DFT results

Q: What does r²SCAN give for NaO6OsTe (P312)?
A: The ab-plane hole mass is 2.5 mₑ.

Q: What does r2SCAN+rVV10 give for amorphous Si46N33H21 at 2.543 g/cm³ (remark: a learned potential made the glass)?
A: The c_v (harmonic, 500 K) is 1.04 J g⁻¹ K⁻¹ and the c_v (harmonic, 600 K) is 1.12 J g⁻¹ K⁻¹.

Task: estimate the r²SCAN result for Ti6MoBi2 (P-62m).
Answer: ρλ product along the least favorable axis 40.1 ×10⁻¹⁶ Ω m²

Task: estimate the r2SCAN+rVV10 result for C10H8Br4CdN2 (P21/c).
Answer: E_f -0.12 eV atom⁻¹

Task: estimate the r2SCAN+rVV10 result for Cu2PS5 (P1).
Answer: per-atom electron population of the occupied Cu(3d) states 9.6, VBM-referenced center of mass of the occupied Cu 3d partial DOS -2.24 eV, per-atom electron population of the occupied P(3p) states 2.8, per-atom electron population of the occupied S(3p) states 4.5 and VBM-referenced center of mass of the occupied S 3p partial DOS -3.64 eV

Task: estimate the r2SCAN+rVV10 result for the cubic SrO (100)/orthorhombic Bi2TeO6 (010) interface.
Answer: ideal work of separation 1.55 J/m², minimum atom–atom distance between film and substrate 2.23 Å and interfacial dipole -2.87 eV

Task: estimate the GGA-PBEsol result for Cd2Zn4S3Te3 (P3m1).
Answer: lowest zone-center optical phonon frequency (negative if imaginary) 20.17 cm⁻¹, average lattice thermal conductivity at 300 K 2.863 W m-1 K-1, κ_lat ⊥ c at 300 K 3.446 W m-1 K-1 and mean κ_lat of the monoisotopic crystal at T = 300 K 2.916 W m-1 K-1

Q: What does PET-OMAD-S (machine-learned potential) give for As4CdCs4Zn3 (I-42m)?
A: The polycrystalline shear wave velocity is 1.755 km/s and the θ_D from elastic constants is 189.1 K.

Q: What does r²SCAN give for Al2KO6V (C2/c)?
A: The electron effective mass at 20° from the normal to the bc plane is 6.9 mₑ, the conduction-band effective mass along b is 22 mₑ and the conduction-band effective mass at 20° from the c axis is 25 mₑ.

Task: estimate the r2SCAN+rVV10 result for C14H14CuN4O8 (P-1).
Answer: magnetization 0.032 T

Task: estimate the r²SCAN result for Cd4S5Zn (R3m).
Answer: optical dielectric constant 5.51, ε_ion 3.71, refractive index 2.35, double refraction 0.016, reflectivity below the band gap 0.162 and α_e 34.7 Å³ per formula unit

Task: estimate the r²SCAN result for PPt2Zr6 (P-62m).
Answer: mean Bader charge on zirconium atoms 1.18 e, mean Bader charge on platinum atoms -2.38 e and mean Bader charge on phosphorus atoms -2.29 e

Task: estimate the r2SCAN+rVV10 result for gamma-PdCl2 (P21/c) (at 600 K).
Answer: median v_g of heat-carrying phonons along the κ_max direction 2.5 km/s and median relaxation time of heat-carrying phonons along the highest-κ direction 3.2 ps

Q: What does r2SCAN+rVV10 give for C8H9NO3 (P-1)?
A: The splitting of the top two valence bands is 0.01 eV.

Task: estimate the r²SCAN result for Cu4In5PbTi6 (Amm2).
Answer: E_f -0.16 eV atom⁻¹

Q: What does r2SCAN+rVV10 give for the orthorhombic CrB (021)/columbite CaNb2O6 (110) interface?
A: The minimum atom–atom distance between film and substrate is 1.37 Å and the interfacial dipole is 1.52 eV.

Task: estimate the r²SCAN result for NaSi (C2/c).
Answer: optical dielectric constant 7.70, ε_ion 6.62, refractive index 2.77, double refraction 0.101, reflectivity below the band gap 0.221 and α_e 7.81 Å³ per formula unit

Task: estimate the r2SCAN+rVV10 result for CrS4Se2V2 (Pc).
Answer: E_f -0.85 eV atom⁻¹

Task: estimate the r2SCAN + spin-orbit coupling result for BiCs4O12Pa3 (Im-3m).
Answer: r2SCAN E_g w/ SOC 1.10 eV

Q: What does r²SCAN give for Ca6GeO8(1 0 0) surface (Fm-3m) (outermost layer O, subsurface Ca4O2, from the bulk band edges)?
A: The surface electron affinity χ is 1.30 eV.

Q: What does r²SCAN give for BeCdSe2 (Cm) (remark: signs depend on the cell's orientation)?
A: The piezoelectric constant d11 is 1.8 pC/N, the piezoelectric constant d12 is 0.1 pC/N, the piezoelectric constant d13 is -1.2 pC/N, the piezoelectric constant d15 is 0.7 pC/N, the piezoelectric constant d24 is -1.2 pC/N and the piezoelectric constant d26 is 1.5 pC/N.

Task: estimate the r2SCAN+rVV10 result for MnTe4Ti (C2/m).
Answer: on-site magnetic moment m_Mn 3.69 μB and on-site magnetic moment m_Ti 0.21 μB

Task: estimate the r2SCAN+U result for Cu2NaO2 (Pnma).
Answer: E_f -1.06 eV atom⁻¹

Task: estimate the r2SCAN+rVV10 with HSE06 band edges result for hydrogen in an interstitial position in Cd2SSe (P3m1) (optimal growth conditions for forming the defect) (remark: further charges may be stable).
Answer: defect formation energy at the valence band maximum (q = +1) 0.40 eV and defect formation energy at the valence band maximum (q = -1) 3.76 eV

Task: estimate the r2SCAN+rVV10 result for Ba3CaS4 (Cmmm).
Answer: E_f -2.40 eV atom⁻¹

Q: What does r²SCAN give for CuIn2 (Fddd)?
A: The E_f is -0.02 eV atom⁻¹.

Task: estimate the r2SCAN+rVV10 result for FSbSe (P3m1).
Answer: E_f -1.17 eV atom⁻¹

Task: estimate the GGA-PBEsol result for CrO8Sn2Ta (Immm) (remark: doubtful).
Answer: reciprocal of the direction-averaged inverse hole effective mass 3.039 mₑ

Task: estimate the r²SCAN result for GeSi (C2/m).
Answer: vib. free energy (50 K) 48 meV/atom, vib. free energy (100 K) 46 meV/atom, vib. free energy (200 K) 33 meV/atom, vib. free energy (298 K) 12 meV/atom, vib. free energy (600 K) -94 meV/atom and vib. free energy (1000 K) -292 meV/atom

Q: What does r2SCAN+rVV10 give for amorphous Pb19Al15La15Te51 oxide (remark: a learned potential made the glass)?
A: The c_v (harmonic, 500 K) is 0.385 J g⁻¹ K⁻¹ and the c_v (harmonic, 600 K) is 0.396 J g⁻¹ K⁻¹.

Task: estimate the HSE result for Mg2STe4Zn3 (R3m).
Answer: calculated bandgap 1.62 eV

Q: What does GGA-PBEsol give for NiRu2Ti (P4/mmm)?
A: The lowest zone-center optical phonon frequency (negative if imaginary) is 148.7 cm⁻¹.